Calculated properties

Sr2Fe2OSe2F2 (I4/mmm, No. 139), at p = 12 GPa / DFT-PBEsol / volume 14 Å³/atom
Ba2Y(CO3)2F3 (Pbcn), N on O's site, site 8d at 0.2 0.12 0.86 / r2SCAN with HSE06 band edges / zero phonon line (electron capture at charge 0) 4.26 eV / relaxation energy (electron capture at charge 0) 1.39 eV / mean phonon energy (electron capture at charge 0) 88 meV / lower bound on the Huang Rhys factor (electron capture at charge 0) 15.8 / classical barrier to nonradiative capture (electron capture at charge 0) 1.47 eV / emission peak if radiative (electron capture at charge 0) 2.87 eV
MnAu5Zn2 (Pbam, No. 55), neutral Au vacancy (site 1 of 3), cell size N_atoms = 32 / hybrid DFT (HSE06) / density of states within about 0.4 eV of the Fermi level 0.259 states/eV per atom / spin polarisation near the Fermi level -7.27 % / net spin moment of the cell 18.11 μB / largest spin moment on one atom 4.494 μB
Ti2SnC MAX phase / DFT (r2SCAN) / resistivity at 300 K 14 μΩ cm
Sr2CuAl (R3m) / r2SCAN+rVV10 / colour CIELAB (L*) 84 / colour CIELAB (a*) 1 / colour CIELAB (b*) 5 / colour CIELAB (C*) 6
Mg(IO3)2 (P21, No. 4), holes / HSE06+SOC (remark: The holes are so heavy that they may hop rather than move in bands, which the calculation assumes) / Seebeck coefficient at 300 K (doping 1e+18 per cm³) 733 μV/K / Seebeck coefficient at 300 K (doping 1e+19 per cm³) 535 μV/K / Seebeck coefficient at 300 K (doping 1e+20 per cm³) 338 μV/K / Seebeck coefficient at 300 K (doping 1e+21 per cm³) 153 μV/K
Y5HfN6 (C2/m, No. 12), (010) facet, top layer Y2N2, then YHfN2 / DFT (r2SCAN) / tensile surface stress averaged over directions 0.7 N/m
orthorhombic RuB2, (010) in-plane biaxial strain of +0.5% / DFT (LDA) / density of states within about 0.2 eV of the Fermi level 0.223 states/eV per atom